DyPt4In4 [No. 194] by DFT (r2SCAN) → states at the Fermi level per eV per atom of its element (Dy 5d) 0.41, states at the Fermi level per eV per atom of its element (Pt 5d) 0.20, states at the Fermi level per eV per atom of its element (In 5s) 0.054, states at the Fermi level per eV per atom of its element (In 5p) 0.37